First-principles data

r2SCAN+rVV10 with HSE06 band edges gives an InSe(0001) [R3m]/SrHCl(001) [P4/nmm] junction a valence offset (film less substrate) of 1.30 eV and a conduction offset (film less substrate) of -2.62 eV. r2SCAN+rVV10 predicts that monoclinic CrSb2S6 [C2/m] (at 600 kelvin) has a median speed (heat carriers along the worst direction) of 1.6 km/s and a median lifetime (heat carriers along the worst direction) of 31 ps. r2SCAN+rVV10 shifted to the HSE06 gap predicts that RbAuSe [Pmma] has a theoretical onset above band gap of 0.30 eV, an onset of direct absorption at 10 per μm of 2.34 eV, a direct absorption at 589 nm of 0.021 per μm and an efficiency of an ideal solar cell 0.5 μm thick by direct absorption of 16.3 %. PET-OMAD-S+D3(BJ) (machine-learned potential) predicts that an isolated sheet of triclinic ZrS2I2 [P-1] (2-layer-thick film) has a cleavage energy of 0.45 J/m2. r²SCAN predicts that tetragonal AuPtMg2 [P4/mmm] has a unscreened plasma energy of free electrons of 7.39 eV, a least unscreened plasma energy over polarisations of 6.84 eV, a lowest plasmon of 15.49 eV, a plasmonic quality −ε1/ε2 at 633 nm of 1.2, a sunlight absorbed by an opaque piece of 20 % and a daylight through a 10 nm film of 26 %. r²SCAN gives tetragonal ZnPt2MgLi4 [P-4m2] a reflectance (450 nm) of 57 %, a reflectance (550 nm) of 72 %, a reflectance (633 nm) of 72 % and a reflectance (650 nm) of 73 %. mTASK gives cubic GaCoMnTi [F-43m] a magnetic moment of 1.22 μB/atom. r²SCAN predicts that orthorhombic tellurium trioxide [Fddd] has a theoretical least direct gap of 2.84 eV. PBEsol predicts that orthorhombic SnVS3Se [Ima2] (-1% equibiaxial strain in (001)) has a lattice constant a of 7.675 Å, a lattice constant b of 10.18 Å, a lattice constant c of 6.566 Å, a density of 4.463 g/cm³, a mean distance to the nearest neighbour of 2.395 Å and a shortest distance from Se to its first shell of neighbours of 2.519 Å. r2SCAN+U gives trigonal NiMgKAtO6 [P312] an energy above hull of 84 meV/atom, a density of 4.46 g/cm³ and a formation energy with spin-orbit coupling of -1.246 eV/atom. r²SCAN gives tetragonal Al15Cu2Pt3La5 [I4mm] an elastic constant (C11) of 158 GPa, an elastic constant (C12) of 44.3 GPa, an elastic constant (C13) of 69.3 GPa, an elastic constant (C33) of 150 GPa, an elastic constant (C44) of 57.9 GPa and an elastic constant (C66) of 52.1 GPa. Experimentally, EuB2O4 (Pbcn) has a density of 4.61 g/cm³. r²SCAN predicts that alpha-europium(II) metaborate has an energy above hull of 11 meV/atom, a cohesive energy of 6.57 eV/atom and a density of 4.62 g/cm³. PBEsol gives a (100)-oriented tetragonal Ga2CuPtCa surface [P4/nmm] (slab thickness = 4.3 Å) a work function of 3.28 eV. r2SCAN+rVV10 predicts that a (10-1)-oriented monoclinic NaH2AsO4·H2O surface [P2_1/m] (top layer O, then H and H) has a filled surface states above valence top of 0.53 eV and a tensile surface stress averaged over directions of 0.4 N/m. PBEsol predicts that trigonal TiCu2As2 [P-3m1] (using the Cu2HfAs2 cell parameters) has a theoretical band gap of 0.00 eV. r²SCAN gives CuPdS2 [Pmna] a formation energy of -0.34 eV/atom.